First-principles data

Formula; Symmetry; Theory; Result
NaSbTeSe; P2/m; r²SCAN; "volume of the unit cell 231.7 Å³; number of formula units Z 2"
Ca3Cu2Sb3; Cmcm; r²SCAN; unit-cell volume (32 atoms) 782.4 Å³
SnGeSi4O12; C2; SevenNet-l3i5 (machine-learned potential); unit cell volume (36 atoms) 509.8 Å³
YPdAl5; P4/mmm; GGA-PBEsol; "unit cell volume 125.8 Å³; number of formula units Z 1"